[r²SCAN shifted to the HSE06 gap] Li2SrNb2O7 in I4/mmm: onset of direct absorption at 1 per μm = 4.17 eV, calculated onset above band gap = 1.20 eV, onset of direct absorption at 10 per μm = 4.29 eV, direct absorption at 589 nm = 0.00 per μm, efficiency of an ideal solar cell 0.5 μm thick by direct absorption = 0.2 %
[DFT (r2SCAN)] monoclinic SrPd(PO4)2 in C2/c, T/K = 300: median free path (heat carriers) = 25 nm, median speed (heat carriers) = 2.9 km/s, median lifetime (heat carriers) = 7.2 ps
[CHGNet 0.3.0 (machine-learned potential)] orthorhombic Si3C in Imm2, under biaxial strain of -1.5% in the (001) plane: volume = 14.3 Å³ per atom
[DFT (r2SCAN)] 3C-SiC (110)–ZrIr3 interface: interface energy = 1.66 J/m²